DFT results

Formula & Symmetry & System & Functional & Remark & Formation energy [eV/atom] \\
\hline
MgNb3Co8 & P3m1 & - & r²SCAN & - & -0.04 \\
Rh3Te2 & R32 & - & GGA-PBEsol & - & -0.18 \\
ZnP4 & P21/c & - & r²SCAN & - & -0.15 \\
Ti2Nb3Co4CuSi5 & I-4m2 & - & r²SCAN & - & -0.61 \\
CuCNSe & P63mc & - & LDA & doubtful: it includes the strain energy of another functional's geometry & 0.29 \\
Cu2Ag5 & C2/m & - & r²SCAN & - & 0.06 \\
Zn5CdS4Te2 & Cm & - & GGA-PBEsol & - & -0.62 \\
SrLaMgAsO6 & P21/m & non-spin-polarized & r²SCAN & - & -2.83 \\